DFT results

Calculations on Mg on Zn's site next to a vacancy of Zn in wurtzite ZnO in P63mc with HSE06 yield a binding energy Eb (energy cost of separating the pair) for Mg_Zn⁰ + V_Zn⁺ -> (Mg_Zn–V_Zn)⁺ of -0.01 eV, a binding energy Eb (energy cost of separating the pair) for Mg_Zn⁰ + V_Zn⁰ -> (Mg_Zn–V_Zn)⁰ of -0.01 eV, a binding energy Eb (energy cost of separating the pair) for Mg_Zn⁰ + V_Zn⁻ -> (Mg_Zn–V_Zn)⁻ of -0.01 eV and a binding energy Eb (energy cost of separating the pair) for Mg_Zn⁰ + V_Zn²⁻ -> (Mg_Zn–V_Zn)²⁻ of 0.00 eV.

With r²SCAN with spin–orbit coupling, we obtain for LiCrP₂Se₆ in C2 a MAE/V of 0.054 MJ/m³, a magnetic anisotropy ΔE of 0.077 meV per magnetic atom and a spin magnetisation of 0.15 T.

With r²SCAN+U+rVV10, we obtain for potassium sodium cobalt bromide (KNaCo₂Br₈) in P1 a VB1–VB2 splitting in the spin channel of the VBM of 0.00 eV.

Calculations on BaPtPb3 in I4mm with BEEF-vdW yield an enthalpy of formation of -0.43 eV per atom.

Calculations on Be2Mg3SSe4 in I-4m2 with PBEsol yield a lowest ω_opt(Γ) (< 0 if imaginary) of 42.17 cm⁻¹.

With r2SCAN, we obtain for intermetallic HfZr₂Pd₉ in P4/mmm a magnitude of the Zr quadrupole coupling constant of 1.12 MHz and a highest nuclear quadrupole resonance frequency of zirconium of 0.335 MHz.

Calculations on intermetallic Ir₃Zn₅ in Cmmm with r2SCAN yield a first-neighbor distance r(Ir–Zn) of 2.57 Å.

Calculations on BeSe(110) with a BiNbO₄(010) overlayer with r²SCAN+rVV10 yield a work of separation W_sep of 0.294 J/m2, a shortest nearest-neighbour distance across the interface of 3.25 Å and an interface dipole of -0.546 eV.